Computed values

Q: What does r2SCAN meta-GGA give for LaCuOSe [P4/nmm]?
A: The vibrational free energy (50 K) is 33 meV/atom, the vibrational free energy (100 K) is 28 meV/atom, the vibrational free energy (200 K) is 7 meV/atom, the vibrational free energy (298 K) is -24 meV/atom, the vibrational free energy (600 K) is -162 meV/atom and the vibrational free energy (1000 K) is -404 meV/atom.